Computed values

DFT (r2SCAN) gives monoclinic Pd<sub>5</sub>Pt<sub>5</sub>Cu<sub>2</sub> (C2/m) an intraband plasma frequency of 4.64 eV, a v<sub>F</sub>,rms of 3.18 ×10⁵ m/s, a bulk resistivity × electron mean free path of 8.70 ×10⁻¹⁶ Ω m², a minimum plasma energy ħω_p of 3.87 eV, an ω<sub>p</sub>,max of 4.99 eV and a ρλ product along the best axis of 7.79 ×10⁻¹⁶ Ω m².

DFT (r2SCAN) predicts that CaZn6Ga6 (Immm) has an intraband plasma frequency of 6.21 eV, a v<sub>F</sub>,rms of 9.80 ×10⁵ m/s, a bulk resistivity × electron mean free path of 13.1 ×10⁻¹⁶ Ω m², a minimum plasma energy ħω_p of 5.86 eV, an ω<sub>p</sub>,max of 6.66 eV and a ρλ product along the best axis of 11.6 ×10⁻¹⁶ Ω m².

DFT (r2SCAN) gives triclinic YbZn<sub>2</sub>(PO<sub>4</sub>)<sub>2</sub> (P-1) an intraband plasma frequency of 1.18 eV, a v<sub>F</sub>,rms of 1.27 ×10⁵ m/s, a bulk resistivity × electron mean free path of 116 ×10⁻¹⁶ Ω m², a minimum plasma energy ħω_p of 1.02 eV, an ω<sub>p</sub>,max of 1.29 eV and a ρλ product along the best axis of 104 ×10⁻¹⁶ Ω m².

DFT (r2SCAN) gives Ni2In-type ytterbium dihydride an intraband plasma frequency of 1.67 eV, a v<sub>F</sub>,rms of 2.94 ×10⁵ m/s, a bulk resistivity × electron mean free path of 52.3 ×10⁻¹⁶ Ω m², a minimum plasma energy ħω_p of 1.38 eV, an ω<sub>p</sub>,max of 1.80 eV and a ρλ product along the best axis of 44.8 ×10⁻¹⁶ Ω m².

DFT (r2SCAN) predicts that trigonal Pd<sub>3</sub>Pt<sub>4</sub>Au<sub>2</sub> (P3m1) has an intraband plasma frequency of 6.27 eV, a v<sub>F</sub>,rms of 4.64 ×10⁵ m/s, a bulk resistivity × electron mean free path of 6.87 ×10⁻¹⁶ Ω m², a minimum plasma energy ħω_p of 4.68 eV, an ω<sub>p</sub>,max of 6.93 eV and a ρλ product along the best axis of 5.38 ×10⁻¹⁶ Ω m².

r2SCAN+rVV10 gives triclinic RbAg2IrCl8 (No. 2) an intraband plasma frequency of 1.13 eV, a v<sub>F</sub>,rms of 1.73 ×10⁵ m/s, a bulk resistivity × electron mean free path of 69.8 ×10⁻¹⁶ Ω m², a minimum plasma energy ħω_p of 0.62 eV, an ω<sub>p</sub>,max of 1.50 eV and a ρλ product along the best axis of 40.2 ×10⁻¹⁶ Ω m².

DFT (r2SCAN) predicts that cubic WAl<sub>6</sub>Ge (Pm-3) has an intraband plasma frequency of 3.44 eV, a v<sub>F</sub>,rms of 4.58 ×10⁵ m/s and a bulk resistivity × electron mean free path of 22.9 ×10⁻¹⁶ Ω m².

DFT (r2SCAN) predicts that orthorhombic Sc<sub>4</sub>InSnN (Cmcm) has an intraband plasma frequency of 0.79 eV, a v<sub>F</sub>,rms of 2.38 ×10⁵ m/s, a bulk resistivity × electron mean free path of 203 ×10⁻¹⁶ Ω m², a minimum plasma energy ħω_p of 0.69 eV, an ω<sub>p</sub>,max of 0.93 eV and a ρλ product along the best axis of 162 ×10⁻¹⁶ Ω m².